Calculated properties

With r2SCAN, we obtain for calcium selenate (space group P6422, no. 181) a number of electrons in occupied 4p states per Se atom of 1.4, a VBM-referenced center of mass of the occupied Se 4p partial DOS of -5.07 eV, a number of electrons in occupied 2p states per O atom of 5.0 and a VBM-referenced center of mass of the occupied O 2p partial DOS of -1.98 eV.

With r2SCAN, we obtain for IrRh5Nb6 (space group Immm, no. 71) an enthalpy of formation of -0.5 eV per atom.

Calculations on RbCdInBr6 (space group P312) with r2SCAN+D3(BJ)-ATM yield a lowest zone-center optical phonon frequency (negative if imaginary) of 34.24 1/cm, a mean clamped-ion dielectric constant of 3.094, a directionally averaged long-wavelength refractive index of 1.759 and an extraordinary minus ordinary refractive index of -0.137.

With r2SCAN shifted to the HSE06 gap, we obtain for Cd2MgAs2 (space group P-3m1, no. 164) an ordinary index no at 589 nm (E ⊥ c) of 4.36 and a nc(589 nm) of 4.74.

With r2SCAN with HSE06 band edges, we obtain for a B_Ga center in beta-gallium sesquioxide (space group C2/m, no. 12) (atomic position 4i: 0.09, 0, 0.29) an unpaired-spin count for q = +1 of 1 and an unpaired-spin count for q = 0 of 0.00.

With r2SCAN + SOC, we obtain for defect chalcopyrite mercury indium selenide (remark: The undoped crystal's own electrons and holes change the coefficient by 10 μV/K or more up to 10¹⁸ per cm³ at 900 K, and the second set's often at heavier doping and lower temperature too. Those values hang on the gap, and on giving electrons and holes the same relaxation time. r2SCAN usually makes a gap too narrow. HSE06 gives these bands a gap of 1.33 eV) an intrinsic carrier density at 600 K of 1.8e+15 cm⁻³ and an intrinsic carrier density at 900 K of 8.2e+16 cm⁻³.

Calculations on K2PbTh2Te6 (space group C2/m) with r2SCAN+rVV10 yield an EFG Vzz (Th) of 2.20 ×10²¹ V/m², an asymmetry parameter η of the Th EFG tensor of 0.34, a size of the Th NMR quadrupolar coupling CQ of 166 MHz and a Th NQR frequency ν_NQR (highest line) of 48.7 MHz.

Calculations on Sc3In2N5 (space group C2/m, no. 12) with PBEsol yield a lowest zone-center optical phonon frequency (negative if imaginary) of 128.7 1/cm, a mean clamped-ion dielectric constant of 9.574 and a directionally averaged long-wavelength refractive index of 3.094.

Calculations on melt-quenched amorphous Hf0.5La0.34Al0.16O1.25N0.33 with r2SCAN+rVV10 (remark: a learned potential made the glass) yield a Cahill minimum lattice thermal conductivity at room temperature of 0.84 W/(m·K), a high-temperature limit of the Cahill-Pohl minimum thermal conductivity of 0.92 W/(m·K), a longitudinal sound velocity of 4.80 km s⁻¹ and a shear wave speed of 2.43 km s⁻¹.

With r2SCAN, we obtain for Cu2LaCa (space group Amm2, no. 38) a mean net atomic charge of Ca from Bader analysis of 1.29 e, a mean net atomic charge of La from Bader analysis of 1.16 e and a mean net atomic charge of Cu from Bader analysis of -1.22 e.

With r2SCAN + SOC, we obtain for holes in Sr2PdZrO6 (space group P21/c) (remark: The undoped crystal's own electrons and holes change the coefficient by 10 μV/K or more up to 10¹⁸ per cm³ at 900 K, and the second set's often at heavier doping and lower temperature too. Those values hang on the gap, and on giving electrons and holes the same relaxation time. r2SCAN usually makes a gap too narrow. HSE06 gives these bands a gap of 2.92 eV) a Seebeck coefficient S at room temperature and doping concentration 1e+18 cm⁻³ of 753 μV K⁻¹, a Seebeck coefficient S at room temperature and doping concentration 1e+19 cm⁻³ of 555 μV K⁻¹, a Seebeck coefficient S at room temperature and doping concentration 1e+20 cm⁻³ of 359 μV K⁻¹ and a Seebeck coefficient S at room temperature and doping concentration 1e+21 cm⁻³ of 181 μV K⁻¹.

With r2SCAN, we obtain for Fe2Ca11N10 (space group Cm, no. 8) (at a temperature of 600 K) a lattice thermal conductivity along the a axis within a single 100 nm grain of 2.1 W/(m·K), a lattice thermal conductivity along the b axis within a single 100 nm grain of 1.5 W/(m·K) and an intragrain lattice thermal conductivity along c for a grain size of 100 nm of 1.1 W/(m·K).

Calculations on Sn2GeAsP2 (space group Fmm2, no. 42) with r2SCAN yield an EFG Vzz (Sn) of -2.91 ×10²¹ V/m², an asymmetry parameter η of the Sn EFG tensor of 0.55, an EFG Vzz (Ge) of -3.73 ×10²¹ V/m², an asymmetry parameter η of the Ge EFG tensor of 0.41, a size of the Ge NMR quadrupolar coupling CQ of 17.7 MHz and a Ge NQR frequency ν_NQR (highest line) of 2.91 MHz.

With r2SCAN, we obtain for VZr4C3N2 (space group R-3m, no. 166) a ρ_calc of 6.725 g/cc, a mean NN distance of 2.262 Å, a cell length a of 3.234 Å, a length of lattice vector c of 39.24 Å and a V-site bond length averaged over the 6 nearest neighbours of 2.188 Å.

Calculations on the (010) surface of ZnCd4SeTe4 (space group Cm, no. 8) (4.5-Å-thick slab) with MS0 (remark: doubtful: it includes the strain energy of another functional's geometry) yield a surface energy per unit area of 0.2 J m-2.

Calculations on In6NP4As (space group R3, no. 146) with SevenNet-l3i5+D3(BJ) (machine-learned potential) yield a lowest zone-center optical phonon frequency (negative if imaginary) of 58.26 1/cm.

With r2SCAN, we obtain for Ga5As2PS3 (space group Pmm2, no. 25) an energy above the hull (EAH) of 17 meV/atom, an energy of cohesion of 3.54 eV per atom and a ρ_calc of 4.23 g/cc.

With r2SCAN, we obtain for Rh2SnBi (space group Pmc21) a ħω_p of 3.45 eV, a root-mean-square Fermi velocity of 6.57 ×10⁵ m/s, a resistivity–mean free path product (ρλ) of 28.6 ×10⁻¹⁶ Ω m², a lowest plasma frequency ωp of 2.59 eV, a ħω_p (max) of 4.62 eV and a ρλ product along the best axis of 16.2 ×10⁻¹⁶ Ω m².

With r2SCAN, we obtain for MnP-type nickel monosilicide (space group Pnma, no. 62) a lowest zone-center optical phonon frequency (negative if imaginary) of 160.4 1/cm.

Calculations on BiLa6As2S3 (space group C2/m, no. 12) with r2SCAN+rVV10 yield a size of the As NMR quadrupolar coupling CQ of 10.1 MHz and an As NQR frequency ν_NQR (highest line) of 5.08 MHz.

Calculations on the (01-12) surface of Fe3VHf2 (space group R-3m, no. 166) (terminated by a half-occupied layer of VFe, with Hf beneath) with r2SCAN yield a vacuum work function of 3.9 eV.

Calculations on MnP-type palladium monosilicide with PBEsol+DMFT yield a maximum dynamically screened moment of a d shell in the paramagnetic state of 0.030 μ_B, a largest instantaneous d-shell moment m_inst of 0.779 μ_B and a quasiparticle mass enhancement of 1.013.

Calculations on RhGeO4 (space group Cmmm, no. 65) (uniaxially strained by +2% along [010]) with MACE-MPA-0 (machine-learned potential) yield a lowest zone-center optical phonon frequency (negative if imaginary) of 88.42 1/cm.

Calculations on hole carriers in ThNaKF6 (space group P-3, no. 147) with HSE06 + SOC (remark: The holes are so heavy that they may hop rather than move in bands, which the calculation assumes) yield a Seebeck coefficient S at T = 900 K and doping concentration 1e+18 cm⁻³ of 869 μV K⁻¹, a Seebeck coefficient S at T = 900 K and doping concentration 1e+19 cm⁻³ of 671 μV K⁻¹, a Seebeck coefficient S at T = 900 K and doping concentration 1e+20 cm⁻³ of 472 μV K⁻¹ and a Seebeck coefficient S at T = 900 K and doping concentration 1e+21 cm⁻³ of 272 μV K⁻¹.

Calculations on CrScZnO4 (space group Imma, no. 74) with r2SCAN+U yield a bulk modulus of 178 GPa.

Calculations on the (110) surface of AuCu4Tb (space group F-43m, no. 216) (terminated by a half-occupied layer of Cu, with TbCu2Au beneath) with r2SCAN yield a shift of the outer Cu atoms toward the vacuum, relative to the slab midplane of -0.17 Å.

Calculations on LaBaO2Cl (space group P4mm, no. 99) with PET-MAD-S 1.6+D3(BJ) (machine-learned potential) yield a lowest zone-center optical phonon frequency (negative if imaginary) of 105.4 1/cm, an orientation-averaged phonon thermal conductivity at room temperature of 4.956 W/(m·K), a 300 K lattice thermal conductivity (LTC) transverse to the c axis of 6.698 W/(m·K), a lattice thermal conductivity κL along c at room temperature of 1.472 W/(m·K) and a mean phonon thermal conductivity κph at room temperature, excluding phonon-isotope scattering of 4.983 W/(m·K).

Calculations on Al2Au4Mn (space group I4/mmm, no. 139) with r2SCAN yield a mean net atomic charge of Mn from Bader analysis of 0.99 e, a mean net atomic charge of Au from Bader analysis of -1.19 e and a mean net atomic charge of Al from Bader analysis of 1.89 e.

Calculations on PuPaCd2O8 (space group Cmmm, no. 65) with r2SCAN yield an EFG Vzz (Cd) of 3.07 ×10²¹ V/m² and an asymmetry parameter η of the Cd EFG tensor of 0.31.

Calculations on Ba2ScO4 (space group I4/mmm) with r2SCAN yield a reflectance at 450 nm of 6 %, a reflectance at 550 nm of 4 %, a reflectance at 633 nm of 24 % and a reflectance at 650 nm of 24 %.

Calculations on V on Cd's site in Cd2(SO4)(OH)2 (space group C2/c) with r2SCAN with HSE06 band edges yield an unpaired-spin count for q = +2 of 1, an unpaired-spin count for q = +1 of 2 and an unpaired-spin count for q = 0 of 3.

With PET-OMat-S (machine-learned potential), we obtain for Ga2In2N3Sb (space group R3m, no. 160) (at p = 4 GPa) a lowest zone-center optical phonon frequency (negative if imaginary) of 30.59 1/cm.